According to LDA, TaMnRuGa in F-43m (remark: other calculations of this phase find no net moment) has a magnetic moment of 0.80 μB/formula unit.
At the r2SCAN level, tetragonal Fe1 Ge2 Mn1 Tc4 in P4/mmm, No. 123 shows a net magnetic moment of 0.00 μB per formula unit.
According to PBE, ZnNiMn2F8 in Immm has a magnetic moment per formula unit of 8.00 μB.
According to r2SCAN, GdCo2SiC in Cmcm has a magnetic moment of 0.00 μB per formula unit.
At the r²SCAN+rVV10 level, cubic Bi2 Rb1 in Fd$\bar{3}$m, No. 227 shows a total magnetic moment per formula unit of 0.00 μB.
At the r2SCAN level, monoclinic Na23 S31 Sb7 in C2, No. 5 shows a total magnetic moment of 0.00 μB per formula unit.
According to r2SCAN, monoclinic Ag3 Ca2 O6 Ru1 in C2/m, No. 12 has a magnetic moment per formula unit of 0.00 μB.
According to HSE06, ilmenite-type MgMnO$_{3}$ has a total magnetic moment per formula unit of 0.00 μ_B.
According to r2SCAN, orthorhombic Co1 Ge6 Sc2 in Cmce, No. 64 has a magnetic moment per formula unit of 0.00 μB.
According to r²SCAN+rVV10, orthorhombic I1 Np1 Te1 in Pmmn, No. 59 has a net moment of 0.00 μB/formula unit.
According to PBE, rhombohedral Cs1 Sr1 Te4 Y2 in R$\bar{3}$m, No. 166 has a net magnetic moment of 0.00 μB per formula unit.
At the PBEsol level, Fe3CoB4 in Cm (remark: another spin order may be lower) shows a total magnetic moment per formula unit of 2.73 μ_B.